Computed values

formula & space group & functional & barrier height for layer gliding [meV Å⁻²] & energy barrier for interlayer sliding at the more resistant gap if two exist [meV Å⁻²] \\
\hline
2H-WTe2 & P63/mmc & r2SCAN+rVV10 & 4.10 & 4.10 \\